First-principles data

## CuCo₇ in Imm2
DFT-PBEsol results
unit cell volume: 167.8 Å³
number of formula units Z: 2

## TiS (titanium monosulphide) in P6̄m2
vdW-DF3-opt2 results
volume of the conventional unit cell (Z = 1): 29.27 Å³

## Cs₂PtI₆ (cesium hexaiodoplatinate(IV)) in Fm3̄m
DFT (LDA) results
cell volume (36 atoms): 1337 Å³

## rock-salt RbI in Fm-3m
DFT (LDA) results
cell volume: 358.2 Å³
number of formula units Z: 4
volume per atom: 44.77 Å³

## SnHfSr₂O₆ in C2/m
DFT-PBE results
unit cell volume (Z = 2): 275.5 Å³
volume per atom: 13.77 Å³

## ordered W₀.₇₅Mo₀.₂₅ in Pm3̄n
DFT-PBE results
volume of the conventional unit cell (8 atoms): 129.0 Å³
volume per atom: 16.13 Å³

## Mo₂Sr₂O₅ in I4/mmm
DFT-r2SCAN results
unit cell volume: 738.7 Å³
number of formula units Z: 6
volume per atom: 13.68 Å³

## HfCo6Ge4Si2 in P-6m2
DFT-r2SCAN results
volume of the conventional unit cell: 161.6 Å³
number of formula units Z: 1

## AlGaO₃ in Cm
revPBE results
cell volume V (Z = 4): 210.9 Å³

## Y₄SeS₂ in R3̄m
PET-OMAD-S (machine-learned potential) results
cell volume (hexagonal axes, Z = 3): 485.7 Å³
volume per atom: 23.13 Å³

## TiO₂ (titanium(IV) oxide) in Fd3̄m
rev-vdW-DF2 results
unit cell volume: 591.2 Å³
number of atoms in the cell: 24
volume per atom: 24.63 Å³

## MnP-type NiSi in Pnma
rev-vdW-DF2 results
volume of the conventional unit cell (8 atoms): 96.96 Å³